Computed values

Hole carriers in CaTiF6 (calcium hexafluorotitanate) (space group Fm-3m) was studied in r2SCAN + SOC (remark: The holes are so heavy that they may hop rather than move in bands, which the calculation assumes), where its Seebeck coefficient at 300 K (doping 1e+18 per cm³) equals 839 μV/K, its Seebeck coefficient at 300 K (doping 1e+19 per cm³) equals 641 μV/K, its Seebeck coefficient at 300 K (doping 1e+20 per cm³) equals 442 μV/K and its Seebeck coefficient at 300 K (doping 1e+21 per cm³) equals 243 μV/K. Hole carriers in Ba(BF4)(PF6) (space group P-62m) was studied in r2SCAN + SOC (remark: The holes are so heavy that they may hop rather than move in bands, which the calculation assumes), where its Seebeck coefficient at 300 K (doping 1e+18 per cm³) equals 780 μV/K, its Seebeck coefficient at 300 K (doping 1e+19 per cm³) equals 582 μV/K, its Seebeck coefficient at 300 K (doping 1e+20 per cm³) equals 383 μV/K and its Seebeck coefficient at 300 K (doping 1e+21 per cm³) equals 186 μV/K. Holes in La2Bi2Ti3O12 (space group I4/mmm) was studied in HSE06 + SOC, where its Seebeck coefficient at 300 K (doping 1e+18 per cm³) equals 651 μV/K, its Seebeck coefficient at 300 K (doping 1e+19 per cm³) equals 453 μV/K, its Seebeck coefficient at 300 K (doping 1e+20 per cm³) equals 263 μV/K and its Seebeck coefficient at 300 K (doping 1e+21 per cm³) equals 126 μV/K. Conduction electrons in GeS (germanium monosulfide) (space group P4/nmm) was studied in r2SCAN + SOC (remark: The undoped crystal's own electrons and holes change the coefficient by 10 μV/K or more up to 10¹⁹ per cm³ at 900 K, and the second set's often at heavier doping and lower temperature too. Those values hang on the gap, and on giving electrons and holes the same relaxation time. r2SCAN usually makes a gap too narrow. HSE06 gives these bands a gap of 1.13 eV), where its Seebeck coefficient at 300 K (doping 1e+18 per cm³) equals -501 μV/K, its Seebeck coefficient at 300 K (doping 1e+19 per cm³) equals -312 μV/K, its Seebeck coefficient at 300 K (doping 1e+20 per cm³) equals -184 μV/K and its Seebeck coefficient at 300 K (doping 1e+21 per cm³) equals -83 μV/K. Hole carriers in Lu4Zr3O12 (space group P-1) was studied in r2SCAN + SOC (remark: The holes are so heavy that they may hop rather than move in bands, which the calculation assumes), where its Seebeck coefficient at 300 K (doping 1e+18 per cm³) equals 763 μV/K, its Seebeck coefficient at 300 K (doping 1e+19 per cm³) equals 565 μV/K, its Seebeck coefficient at 300 K (doping 1e+20 per cm³) equals 366 μV/K and its Seebeck coefficient at 300 K (doping 1e+21 per cm³) equals 168 μV/K. Hole carriers in BaSnSi3O9 (space group P-6c2) was studied in r2SCAN + SOC, where its Seebeck coefficient at 300 K (doping 1e+18 per cm³) equals 702 μV/K, its Seebeck coefficient at 300 K (doping 1e+19 per cm³) equals 504 μV/K, its Seebeck coefficient at 300 K (doping 1e+20 per cm³) equals 306 μV/K and its Seebeck coefficient at 300 K (doping 1e+21 per cm³) equals 114 μV/K. Within r2SCAN + SOC, hole carriers in Y3NbO7 (space group P-1) is found to have a Seebeck coefficient at 300 K (doping 1e+18 per cm³) of 690 μV/K, a Seebeck coefficient at 300 K (doping 1e+19 per cm³) of 492 μV/K, a Seebeck coefficient at 300 K (doping 1e+20 per cm³) of 298 μV/K and a Seebeck coefficient at 300 K (doping 1e+21 per cm³) of 124 μV/K. Hole carriers in SrGaNbO5 (space group C2/c) was studied in r2SCAN + SOC, where its Seebeck coefficient at 300 K (doping 1e+18 per cm³) equals 702 μV/K, its Seebeck coefficient at 300 K (doping 1e+19 per cm³) equals 504 μV/K, its Seebeck coefficient at 300 K (doping 1e+20 per cm³) equals 308 μV/K and its Seebeck coefficient at 300 K (doping 1e+21 per cm³) equals 127 μV/K.